Calculated properties

[r2SCAN+rVV10] Cs2Se2 (space group Immm, #71): cell volume V (8 atoms) = 376.2 Å³
[rev-vdW-DF2] BiAlS (space group C2/m, #12): cell volume V = 324.8 Å³, number of formula units Z = 4
[DFT (r2SCAN)] V4NiZnB4 (space group Pmm2): cell volume V = 95.70 Å³, number of atoms in the cell = 10
[r2SCAN+D3(BJ)] In2S2Se (space group I41md, #109): cell volume V = 605.0 Å³, number of atoms in the cell = 20
[DFT (r2SCAN)] CoHoSb (space group F-43m, #216): cell volume V (12 atoms) = 255.1 Å³
[DFT (r2SCAN)] NaGeNbO5 (space group C2/c): cell volume V = 411.5 Å³, number of formula units Z = 4
[revPBE] CdSc2S4 (space group Fd-3m): cell volume V = 1298 Å³, number of formula units Z = 8
[DFT (r2SCAN)] Sc4GeP2 (space group Cmcm, #63): cell volume V = 571.5 Å³, number of atoms in the cell = 28
[DFT (PBEsol)] TaCaBa2S6 (space group C2/m, #12): cell volume V (Z = 2) = 494.8 Å³
[DFT (PBEsol)] NiLi2Si (space group F-43m, #216): cell volume V (Z = 4) = 179.4 Å³
[r2SCAN+rVV10] VCr3GaTe8 (space group R3m, #160): cell volume V (hexagonal axes, 39 atoms) = 1043 Å³
[DFT (LDA)] RuYGe3 (space group I4mm, #107): cell volume V = 181.2 Å³, number of atoms in the cell = 10, volume per atom = 18.12 Å³